Formula; Space group; Functional; Result
AlNb3(PO4)6; R3; r2SCAN meta-GGA; "C11 207 GPa; C12 81.4 GPa; C13 76.1 GPa; C33 79.5 GPa; C44 56.7 GPa; C14 -10.6 GPa"
Cu4Te5O12Cl4; P4/n; r2SCAN meta-GGA; "C11 61.7 GPa; C12 31.4 GPa; C13 37.9 GPa; C33 141 GPa; C44 21.4 GPa; C66 15.1 GPa"
Rb5Co2O4; P-1; r2SCAN meta-GGA; "C45 -0.3 GPa; C46 -0.5 GPa; C56 1.6 GPa"
BaSrAuP; F-43m; r²SCAN+rVV10; "C11 98.6 GPa; C12 21.5 GPa; C44 19.8 GPa"